Computed values

At the PBE level, cubic Nb₃VN₄ (space group #221) shows a cell volume V of 83.32 Å³ and a number of formula units Z of 1.